Computed values

HgBeF4 in Cmcm was studied in HSE06, where its magnetic moment equals 0.00 μB per formula unit.

MgCdBr4 in C2/m, No. 12 was studied in HSE06, where its magnetic moment equals 0.00 μB per formula unit.

Within r2SCAN, ScHf2N2 in Immm, No. 71 is found to have a magnetic moment of 0.00 μB per formula unit.

CsCeCdSe3 in Cmcm, No. 63 was studied in revPBE+D3, where its magnetic moment equals 1.00 μB per formula unit.

CsCrNb2O7 in Pmc2_1, No. 26 was studied in r2SCAN (remark: another spin order may be lower), where its magnetic moment equals 3.00 μB per formula unit.

Within r2SCAN+rVV10, LaWO5 in Cmmm, No. 65 is found to have a magnetic moment of 0.00 μB per formula unit.

Within r2SCAN, Rb12Au5Bi in Immm, No. 71 (remark: the magnetic order is undecided) is found to have a magnetic moment of 1.16 μB per formula unit.

Na2HfO3 in C2/m, No. 12 was studied in r2SCAN, where its magnetic moment equals 0.00 μB per formula unit.

Within r2SCAN+rVV10, CsHgPuS3 in Cmcm, No. 63 is found to have a magnetic moment of 5.00 μB per formula unit.

Ba5Yb8Zn4O21 in I4/m, No. 87 was studied in HSE06 (remark: the magnetic order is undecided), where its magnetic moment equals 0.00 μB per formula unit.

Within r2SCAN+rVV10, YBeBr in P-3m1 is found to have a magnetic moment of 0.00 μB per formula unit.

Bi3S4Br in C2/m, No. 12 was studied in r2SCAN, where its magnetic moment equals 0.00 μB per formula unit.

Within TM, FeGe2SeTe2 in Immm, No. 71 (remark: not the ground state) is found to have a magnetic moment of 3.59 μB per formula unit.

La6Nd4Ir23 in R-3m, No. 166 was studied in r2SCAN (remark: 4f moments left out), where its magnetic moment equals 0.00 μB per formula unit.

Within r2SCAN+U+rVV10, RbCdFeBr5 in C2/c, No. 15 is found to have a magnetic moment of 0.00 μB per formula unit.

Within r2SCAN, baddeleyite-type TaON is found to have a magnetic moment of 0.00 μB per formula unit.

Within r2SCAN, K2ReF8 in Pnma, No. 62 is found to have a magnetic moment of 1.00 μB per formula unit.

HfZr2VO8 in Pmm2, No. 25 was studied in r2SCAN (remark: another spin order may be lower), where its magnetic moment equals 1.00 μB per formula unit.

Within r2SCAN, NiFeSnS4 in P2/m is found to have a magnetic moment of 0.00 μB per formula unit.

AgMn2GaTe4 in I-42m, No. 121 was studied in HSE06, where its magnetic moment equals 0.00 μB per formula unit.

Sn2B2O7 in C2/m was studied in r2SCAN, where its magnetic moment equals 0.00 μB per formula unit.

Ba2LaCu4O8 in Cmmm, No. 65 was studied in r2SCAN, where its magnetic moment equals 0.00 μB per formula unit.

Zr2MnNi2 in Immm, No. 71 was studied in r2SCAN, where its magnetic moment equals 0.00 μB per formula unit.

Within r2SCAN, WReAl2B2 in Amm2 is found to have a magnetic moment of 0.00 μB per formula unit.